## HBO<sub>2</sub> (P1, #1), wavelength: 1064
at 1064 nm, r²SCAN carried to HSE06's gap by Miller's rule results
highest phase-matchable effective SHG coefficient at 1064 nm: 1.02 pm/V
squared phase-matched non-linear coefficient over refractive index cubed at 1064 nm: 0.26 pm²/V²
powder SHG coefficient at 1064 nm: 0.92 pm/V
max. d<sub>SHG</sub> (all polarizations parallel, λ = 1064 nm): 1.68 pm/V